We ran DFT (r2SCAN) on a (001) slab of beta-O4SiSr2 (top layer Sr, then O) and found that its surface energy per unit area is 0.86 J m⁻².
When B2 AlRu (+4.5% shear strain between [001] and [110]) is calculated with hybrid DFT (HSE06), the lowest optical phonon frequency at Γ (imaginary shown as negative) is 286.8 cm-1.
We ran DFT (r2SCAN) on Al3O14Si2TaZn3 in P321, no. 150 and found that its ΔE_f is -2.68 eV per atom.
When Cr2MgS4 in Fd-3m, no. 227 is calculated with hybrid DFT (HSE06), the calculated band gap E_g is 2.40 eV.
When Ba2F4MoO3 in Cc, no. 9 is calculated with DFT (r2SCAN), the ν of the strongest IR band is 642 cm-1, the absolute infrared intensity of the most intense band is 1941 km/mol, the total infrared intensity is 6059 km/mol and the maximum polar LO phonon wavenumber is 952 cm-1.
We ran DFT (r2SCAN) on Co12Nb2P7 in P-6, no. 174 and found that its ω_p is 1.06 eV, its RMS Fermi velocity is 1.10 ×10⁵ m/s, its λ × ρ_0 is 55.6 ×10⁻¹⁶ Ω m², its ħω_p,min is 0.88 eV, its largest principal value of ω_p is 1.34 eV and its figure of merit ρλ along the optimal transport axis is 31.2 ×10⁻¹⁶ Ω m².
We ran DFT (r2SCAN) on AgIn2O4Rb in P-3m1, no. 164 and found that its total magnetic moment per atom is 0.00 μ_B/atom.
When AsIn4N3 in Pm-3m, no. 221 is calculated with HISS (remark: doubtful: the cell and its end members may not have kept one structure), the ΔH_mix relative to InN (Fm-3m) and InAs (Fm-3m) is 488.7 meV atom⁻¹.
When Hf2Pt6B in Fm-3m is calculated with hybrid DFT (HSE06) (remark: doubtful: it includes the strain energy of another functional's geometry), the ΔE_f is -0.90 eV per atom.
When BaF6HgPd in C2, no. 5 is calculated with r²SCAN shifted to the HSE06 gap, the direct absorption edge (α = 1 μm⁻¹) is 3.87 eV, the calculated onset energy in excess of the band gap E_g is 0.35 eV, the direct absorption edge (α = 10 μm⁻¹) is 4.61 eV, the α_dir(589 nm) is 0.00 per μm and the theoretical maximum power conversion efficiency of a 0.5 μm thick solar cell from direct absorption is 0.2 %.
When AuPd3Sn in C2/c, no. 15 is calculated with DFT (r2SCAN), the mean imaginary part of the interband dielectric function from 800 to 2500 nm is 23.
When C22H16F6N4O8S2U in P-1, no. 2 is calculated with r²SCAN+rVV10, the number of electrons in occupied 3p states per S atom is 1.4, the band center ε_3p − E_VBM of occupied S states is -6.53 eV, the number of electrons in occupied 2p states per F atom is 5.1 and the band center ε_2p − E_VBM of occupied F states is -6.23 eV.
We ran hybrid DFT (HSE06) on Mg3P4Sr2Zn in P-3m1, no. 164 and found that its HSE06 minimum direct gap deformation potential dE_g^dir/d ln V is 0.47 eV.
When Ba2InPtSr6 in Fm-3m, no. 225 is calculated with DFT (r2SCAN), the atomic volume is 51.5 A^3/atom.
We ran r²SCAN+rVV10 on R-3m CdCN2(01-12) on P63mc CdS(10-10) and found that its work of interfacial separation is 0.49 J m⁻², its smallest cross-interface atomic separation is 2.38 angstrom and its interfacial dipole is -0.83 eV.
We ran r²SCAN with HSE06 band edges on Se on As's site in CoAs2 in P21/c (site 4e at 0.35 0.63 0.13, in the growth that favours it most) and found that its midgap formation energy is 0.03 eV.
We ran r²SCAN+U on CoCsF6Pd in Imma, no. 74 and found that its hole effective mass along b is 1.2 m_0, its hole effective mass along c is 16 m_0 and its m_h* along a is 33 m_0.
We ran DFT (r2SCAN) on FeIrPdRh in P4mm, no. 99 and found that its density of electronic states at ε_F is 1.03 per eV per atom.
When B2SeSn4Te in P-6m2, no. 187 is calculated with DFT (r2SCAN), the electronic DOS in a window of about ±0.2 eV centered on the Fermi energy is 0.318 states/eV per atom.
We ran r²SCAN with HSE06 band edges on a vacant yttrium site (Va_Y) in N2S3Y4 in Pnnm, no. 58 (site 4g at 0.28 0.16 0, in the growth that favours it most) and found that its midgap formation energy is 3.93 eV.
We ran HSE06 + spin-orbit coupling on electrons in the conduction band of HgSe4SiTl2 in I-42m, no. 121 and found that its thermopower S with 1e+18 carriers/cm³ at 900 K is -574 uV/K, its thermopower S with 1e+19 carriers/cm³ at 900 K is -384 uV/K and its thermopower S with 1e+20 carriers/cm³ at 900 K is -198 uV/K.
When BiBr6CdRb in P312, no. 149 is calculated with hybrid DFT (HSE06), the bulk modulus is 12 GPa.
We ran DFT (r2SCAN) on Sr2RhAu in P21/m and found that its nearest-neighbour Rh–Au distance is 2.72 angstrom and its nearest-neighbour Sr–Rh distance is 3.17 angstrom.
We ran r²SCAN+rVV10 with HSE06 band edges on interstitial selenium (Se_i) in Ba2Se4Si in P2_1/m, no. 11 and found that its number of unpaired electrons in the +2 charge state is 0.00, its number of unpaired electrons in the +1 charge state is 1, its number of unpaired electrons in the 0 charge state is 0.00 and its number of unpaired electrons in the -2 charge state is 0.00.